DFT results

Within r2SCAN, La$_{2}$ScInO$_{6}$ [P2$_{1}$/c] (temperature: 600 K) is found to have a median free path ℓ of the phonons that carry heat of 25 nm, a median v$_{g}$ (heat carriers) of 3.0 km s⁻¹ and a median τ of heat-carrying phonons of 6.4 ps.
Within r2SCAN, AuGeS [Pmn2$_{1}$] (temperature: 600 K) is found to have a median free path ℓ of the phonons that carry heat of 8.6 nm, a median v$_{g}$ (heat carriers) of 1.6 km s⁻¹ and a median τ of heat-carrying phonons of 4.9 ps.